Within DFT (PBE), Cd3F2Cl4 [No. 139] is found to have a volume of the unit cell of 510.6 Å³, a number of formula units Z of 2 and a volume per atom of 28.36 Å³. Within PET-OMAD-S+D3(BJ) (machine-learned potential), MgGa2Se4 [No. 111] is found to have a volume of the unit cell of 166.2 Å³ and a number of atoms in the cell of 7. NaLi2AcP2 [No. 164] was studied in SCAN+rVV10 (remark: doubtful: the cell isn't fully relaxed), where its volume of the unit cell equals 119.8 Å³ and its number of formula units Z equals 1. Li5Sn6 [No. 71] was studied in r2SCAN+rVV10, where its volume of the unit cell (Z = 2) equals 463.8 Å³. HfTa3Nb3C7 [No. 160] was studied in SevenNet-0 (machine-learned potential), where its volume of the unit cell (hexagonal axes) equals 483.3 Å³ and its number of atoms in the cell equals 42. MgSn3O4 [No. 38] was studied in MACE-MPA-0+D3(BJ) (machine-learned potential), where its volume of the unit cell (16 atoms) equals 280.6 Å³. Ni2Cu7Zn7Al3 [No. 160] was studied in r2SCAN meta-GGA, where its volume of the unit cell (hexagonal axes) equals 706.2 Å³ and its number of formula units Z equals 3. Within PET-OMAD-S (machine-learned potential), BaCuP [No. 194] is found to have a volume of the unit cell of 135.2 Å³, a number of formula units Z of 2 and a volume per atom of 22.54 Å³. Within r2SCAN meta-GGA, Pt4Cu3B3 [No. 220] is found to have a volume of the unit cell of 470.8 Å³ and a number of formula units Z of 4. Within r2SCAN meta-GGA, TiNb2Ge2 [No. 127] is found to have a volume of the unit cell of 164.1 Å³ and a number of formula units Z of 2. Ru2CoNiSi8 [No. 12] was studied in r2SCAN meta-GGA, where its volume of the unit cell (24 atoms) equals 329.0 Å³. Within PBE+D3, Ge2N2O [No. 44] is found to have a volume of the unit cell (10 atoms) of 139.7 Å³.